Calculations on F1 Li1 O2 Zn2 [Cmc2_1, No. 36] with r²SCAN yield a D_calc of 4.51 g/cm3, an E_hull (compound itself excluded from the hull) of 124 meV per atom and an atomization energy per atom of 3.85 eV/atom.
With r²SCAN, we obtain for F22 H6 N1 Rb1 Si2 Sr1 [P1, No. 1] a D_calc of 2.44 g/cm3, an E_hull (compound itself excluded from the hull) of 13 meV per atom and an atomization energy per atom of 3.84 eV/atom.
Calculations on Mg3CdZn2Te6 [Cm] with r2SCAN+rVV10 yield a D_calc of 4.71 g/cm3, an E_hull (compound itself excluded from the hull) of 16 meV per atom and an atomization energy per atom of 2.86 eV/atom.
With r2SCAN+rVV10, we obtain for Ge2 P2 Zn1 [P1, No. 1] a D_calc of 4.46 g/cm3, an E_hull (compound itself excluded from the hull) of 35 meV per atom and an atomization energy per atom of 3.57 eV/atom.
With optB86b-vdW, we obtain for Al1 In1 Se1 Te1 [R3m, No. 160] a D_calc of 4.80 g/cm3 and an E_hull (compound itself excluded from the hull) of 126 meV per atom.
With r2SCAN+rVV10, we obtain for amorphous (In2O3)0.67(Al2O3)0.33 (remark: a learned potential made the glass) a material density of 5.798 g/cm3, a Young's modulus of elasticity of 113.769 GPa, a mean number of nearest neighbours around a cation of 5.229, a mean bond length of 2.051 angstrom and a ΔE_form of -2.241 eV/atom.
Calculations on Co1 Fe4 Ga1 [P4/mmm, No. 123] with r²SCAN yield a D_calc of 8.17 g/cm3.
With PBEsol, we obtain for Mg1 Pb2 S2 Se2 Sn1 [Pm, No. 6] a D_calc of 6.608 g/cm3, an average distance from each atom to its closest neighbor of 2.818 angstrom, a lattice parameter along the a axis of 7.170 angstrom, a lattice constant b of 4.097 angstrom, a c of 20.01 angstrom and a conventional-cell β of 90.45 degrees.
Calculations on Ir2 O7 V1 [P4/nmm, No. 129] with r2SCAN+rVV10 yield a D_calc of 7.55 g/cm3, an E_hull (compound itself excluded from the hull) of 313 meV per atom, an atomization energy per atom of 5.17 eV/atom and an electronic DOS g(EF) of 0.22 per eV per atom.
With r²SCAN, we obtain for Al4 C2 Ge1 [Fd-3m, No. 227] a D_calc of 3.47 g/cm3, an E_hull (compound itself excluded from the hull) of 45 meV per atom and an atomization energy per atom of 4.88 eV/atom.
Calculations on amorphous As11Sb13Te18.2Se57.8 (at.%) with a learned potential (remark: the network and its density may be an artifact of the potential) yield a mass density ρm of 4.914 g/cm3 and an atomic density of 31.835 atoms/nm³.
Calculations on Mo3 N4 [P-31m, No. 162] with r²SCAN yield a D_calc of 7.61 g/cm3, an atomization energy per atom of 5.69 eV/atom and an electronic DOS g(EF) of 0.224 per eV per atom.
With r²SCAN, we obtain for Mn1 Ni4 Zn3 [R-3m, No. 166] a D_calc of 8.58 g/cm3, an E_hull (compound itself excluded from the hull) of 16 meV per atom, an atomization energy per atom of 3.53 eV/atom and an electronic DOS g(EF) of 0.29 per eV per atom.
Calculations on As1 Cu1 Na2 S4 [I-4, No. 82] with r2SCAN+rVV10 yield a D_calc of 3.02 g/cm3, an E_hull (compound itself excluded from the hull) of 38 meV per atom and an atomization energy per atom of 3.41 eV/atom.
With r2SCAN+rVV10, we obtain for bismuthinite (Bi2S3) [Pnma] a D_calc of 6.81 g/cm3, an E_hull (compound itself excluded from the hull) of -83 meV per atom and an atomization energy per atom of 3.30 eV/atom. Measurements on it find a density of 6.78 g/cm³ (bismuthinite, natural mineral) and a cohesive energy of 1393.7 kJ/mol, or 2.8889 eV per atom (298 K, enthalpy of atomisation at 298.15 K).
With r²SCAN, we obtain for TiVN [I-4m2] a D_calc of 5.34 g/cm3, an E_hull (compound itself excluded from the hull) of 166 meV per atom, an atomization energy per atom of 5.90 eV/atom and an electronic DOS g(EF) of 0.56 per eV per atom.